Simulation summary

## NaGeTaO₅ (C2/c, no. 15)
DFT-r2SCAN results
mean on-site interatomic force constant (IFC) for Na: 40 N/m
mean on-site interatomic force constant (IFC) for Ge: 586 N/m
mean on-site interatomic force constant (IFC) for Ta: 506 N/m
mean on-site interatomic force constant (IFC) for O: 260 N/m

## Ba3CaSi2 (Ibam)
DFT-r2SCAN results
mean on-site interatomic force constant (IFC) for Ba: 46 N/m
mean on-site interatomic force constant (IFC) for Ca: 63 N/m
mean on-site interatomic force constant (IFC) for Si: 58 N/m

## Tl₂O (R3̄m, no. 166)
r2SCAN+rVV10 results
mean on-site interatomic force constant (IFC) for Tl: 60 N/m
mean on-site interatomic force constant (IFC) for O: 49 N/m

## Zn2GeSiAs4 (I-4)
DFT-r2SCAN results
mean on-site interatomic force constant (IFC) for Zn: 108 N/m
mean on-site interatomic force constant (IFC) for Ge: 190 N/m
mean on-site interatomic force constant (IFC) for Si: 208 N/m
mean on-site interatomic force constant (IFC) for As: 177 N/m

## AgZnPdF₆ (C2/c, no. 15)
DFT-r2SCAN results
mean on-site interatomic force constant (IFC) for Ag: 68 N/m
mean on-site interatomic force constant (IFC) for Zn: 162 N/m
mean on-site interatomic force constant (IFC) for Pd: 452 N/m
mean on-site interatomic force constant (IFC) for F: 100 N/m

## Cu3MgScSe4 (P-43m)
DFT-r2SCAN results
mean on-site interatomic force constant (IFC) for Cu: 46 N/m
mean on-site interatomic force constant (IFC) for Mg: 92 N/m
mean on-site interatomic force constant (IFC) for Sc: 215 N/m
mean on-site interatomic force constant (IFC) for Se: 127 N/m

## Sm₃MnGaS₇ (P6₃, no. 173)
DFT-r2SCAN results
mean on-site interatomic force constant (IFC) for Sm: 117 N/m
mean on-site interatomic force constant (IFC) for Mn: 79 N/m
mean on-site interatomic force constant (IFC) for Ga: 194 N/m
mean on-site interatomic force constant (IFC) for S: 118 N/m

## CaAl₂S₄ (Fddd, no. 70)
DFT-r2SCAN results
mean on-site interatomic force constant (IFC) for Ca: 50 N/m
mean on-site interatomic force constant (IFC) for Al: 214 N/m
mean on-site interatomic force constant (IFC) for S: 149 N/m

## CdZn₂Te₃ (Cc, no. 9)
r2SCAN+rVV10 results
mean on-site interatomic force constant (IFC) for Cd: 82 N/m
mean on-site interatomic force constant (IFC) for Zn: 84 N/m
mean on-site interatomic force constant (IFC) for Te: 119 N/m

## C₁₆H₂₄Mn₂N₂O₁₀ (P1̄, no. 2)
r2SCAN+rVV10 results
mean on-site interatomic force constant (IFC) for N: 772 N/m
mean on-site interatomic force constant (IFC) for H: 228 N/m
mean on-site interatomic force constant (IFC) for Mn: 167 N/m
mean on-site interatomic force constant (IFC) for C: 839 N/m
mean on-site interatomic force constant (IFC) for O: 413 N/m

## PrCuS2 (P21/c)
DFT-r2SCAN results
mean on-site interatomic force constant (IFC) for Pr: 127 N/m
mean on-site interatomic force constant (IFC) for Cu: 52 N/m
mean on-site interatomic force constant (IFC) for S: 112 N/m

## MnCo₂Al₃ (P4/mmm, no. 123)
DFT-r2SCAN results
mean on-site interatomic force constant (IFC) for Mn: 157 N/m
mean on-site interatomic force constant (IFC) for Co: 185 N/m
mean on-site interatomic force constant (IFC) for Al: 169 N/m

## RbCuGaF₆ (C2, no. 5)
DFT-r2SCAN results
mean on-site interatomic force constant (IFC) for Rb: 38 N/m
mean on-site interatomic force constant (IFC) for Cu: 231 N/m
mean on-site interatomic force constant (IFC) for Ga: 367 N/m
mean on-site interatomic force constant (IFC) for F: 125 N/m

## Nb₃AsTe₃ (P6₃/m, no. 176)
DFT-r2SCAN results
mean on-site interatomic force constant (IFC) for Nb: 180 N/m
mean on-site interatomic force constant (IFC) for As: 183 N/m
mean on-site interatomic force constant (IFC) for Te: 141 N/m

## Mg₇NiO₈ (P4/mmm, no. 123)
r2SCAN+U results
mean on-site interatomic force constant (IFC) for Mg: 191 N/m
mean on-site interatomic force constant (IFC) for Ni: 209 N/m
mean on-site interatomic force constant (IFC) for O: 199 N/m

## Pd₃Cu (Pm3̄m, no. 221)
DFT-r2SCAN results
mean on-site interatomic force constant (IFC) for Pd: 155 N/m
mean on-site interatomic force constant (IFC) for Cu: 92 N/m

## minium (Pb₃O₄)
DFT-r2SCAN results
mean on-site interatomic force constant (IFC) for Pb: 205 N/m
mean on-site interatomic force constant (IFC) for O: 141 N/m

## Mn₃Ir (P6₃/mmc, no. 194)
DFT-r2SCAN results
mean on-site interatomic force constant (IFC) for Mn: 126 N/m
mean on-site interatomic force constant (IFC) for Ir: 160 N/m

## Ba2N2I (C2/c)
r2SCAN+rVV10 results
mean on-site interatomic force constant (IFC) for Ba: 91 N/m
mean on-site interatomic force constant (IFC) for N: 270 N/m
mean on-site interatomic force constant (IFC) for I: 45 N/m

## Sr₇CaPt₂O₁₂ (R32, no. 155)
DFT-r2SCAN results
mean on-site interatomic force constant (IFC) for Sr: 126 N/m
mean on-site interatomic force constant (IFC) for Ca: 172 N/m
mean on-site interatomic force constant (IFC) for Pt: 627 N/m
mean on-site interatomic force constant (IFC) for O: 157 N/m

## Sr₂Mn₂OSe₂F₂ (I4/mmm, no. 139)
DFT-r2SCAN results
mean on-site interatomic force constant (IFC) for Sr: 97 N/m
mean on-site interatomic force constant (IFC) for Mn: 95 N/m
mean on-site interatomic force constant (IFC) for O: 127 N/m
mean on-site interatomic force constant (IFC) for Se: 82 N/m
mean on-site interatomic force constant (IFC) for F: 74 N/m

## YRhSi (Pnma, no. 62)
DFT-r2SCAN results
mean on-site interatomic force constant (IFC) for Y: 131 N/m
mean on-site interatomic force constant (IFC) for Rh: 122 N/m
mean on-site interatomic force constant (IFC) for Si: 139 N/m

## BaSrMgTe₃ (Pnma, no. 62)
r2SCAN+rVV10 results
mean on-site interatomic force constant (IFC) for Ba: 58 N/m
mean on-site interatomic force constant (IFC) for Sr: 49 N/m
mean on-site interatomic force constant (IFC) for Mg: 79 N/m
mean on-site interatomic force constant (IFC) for Te: 70 N/m

## AgAsS (Pnma)
DFT-r2SCAN results
mean on-site interatomic force constant (IFC) for Ag: 49 N/m
mean on-site interatomic force constant (IFC) for As: 164 N/m
mean on-site interatomic force constant (IFC) for S: 126 N/m